[SCAN] cubic TaTlBa2O6 (#225): volume of the unit cell (40 atoms) = 596.9 Å³, volume per atom = 14.92 Å³
[DFT-r2SCAN] In2GaAsSb2 (Imm2): volume of the unit cell (12 atoms) = 368.5 Å³
[MACE-MPA-0 (machine-learned potential)] cubic IrV3 (#225): volume of the unit cell (Z = 4) = 217.1 Å³
[DFT-r2SCAN] NaCoS2 (I-42d): volume of the unit cell = 313.9 Å³, number of formula units Z = 4
[PET-MAD-S 1.6 (machine-learned potential)] cubic antiperovskite Ca3GeO (#221): volume of the unit cell (Z = 1) = 104.2 Å³
[DFT-r2SCAN] orthorhombic WHfSiGe (#47): volume of the unit cell (Z = 1) = 65.10 Å³
[r²SCAN+rVV10] monoclinic VCuNa2Se4 (#5): volume of the unit cell (16 atoms) = 387.7 Å³
[DFT-r2SCAN] monoclinic EuRb2P2O7 (#15): volume of the unit cell (48 atoms) = 779.5 Å³
[DFT-PBEsol] rock-salt PbTe (Fm-3m): volume of the unit cell (Z = 4) = 267.3 Å³, volume per atom = 33.41 Å³
[r²SCAN+rVV10] La4PTe3 (I4/mmm): volume of the unit cell (Z = 2) = 516.6 Å³
[DFT-PBEsol] tetragonal TiSe2 (#136): volume of the unit cell (6 atoms) = 131.1 Å³, volume per atom = 21.86 Å³
[r²SCAN0] NaSi3BO8 (P-1): volume of the unit cell = 290.2 Å³, number of formula units Z = 2, volume per atom = 11.16 Å³
[DFT-r2SCAN] monoclinic BiPd2BaAs (#11): volume of the unit cell = 239.4 Å³, number of formula units Z = 2, volume per atom = 23.94 Å³
[PBE+D3(BJ)] trigonal PtS2 (#164): volume of the unit cell = 51.80 Å³, number of atoms in the cell = 3
[PBE+D2] hexagonal Sr2KAsBr2 (#187): volume of the unit cell = 206.7 Å³, number of formula units Z = 1
[r²SCAN+rVV10] Li3Lu3Pd4Te14 (P3m1): volume of the unit cell (Z = 1) = 622.6 Å³
[DFT-r2SCAN] alpha-quartz SiO2: volume of the unit cell (9 atoms) = 113.8 Å³, volume per atom = 12.64 Å³
[DFT-PBEsol] cubic MnAg2I6 (#225): volume of the unit cell (Z = 4) = 1160 Å³
[DFT-r2SCAN] hexagonal PdPt (#194): volume of the unit cell (4 atoms) = 60.34 Å³
[PET-OMat-S (machine-learned potential)] cubic spinel Fe2CoO4: volume of the unit cell = 626.5 Å³, number of formula units Z = 8
[r²SCAN+rVV10] monoclinic C12H14BrNO2 (#4): volume of the unit cell = 562.2 Å³, number of formula units Z = 2
[DFT-r2SCAN] trigonal V2Nb2CN3 (#156): volume of the unit cell = 79.05 Å³, number of atoms in the cell = 8
[DFT-r2SCAN] Ti5RhIr4 (P4/mmm): volume of the unit cell = 148.3 Å³, number of formula units Z = 1, volume per atom = 14.83 Å³
[DFT-r2SCAN] hexagonal Sn3Zr5Se (#193): volume of the unit cell = 389.7 Å³, number of formula units Z = 2